DFT results

Calculations on Ca2LaGa (space group I4/mmm) with r2SCAN yield a conventional cell volume (Z = 2) of 247.2 Å³.
With PBEsol, we obtain for Hg4ZnSSe4 (space group R3m) a conventional cell volume (hexagonal axes) of 803.8 Å³ and a number of formula units Z of 3.
With PBEsol, we obtain for CaF2 (space group Fm-3m) a conventional cell volume (Z = 4) of 161.7 Å³.
With r2SCAN, we obtain for SnNb3S6 (space group P-31m) a volume of the conventional unit cell of 402.2 Å³ and a number of formula units Z of 2.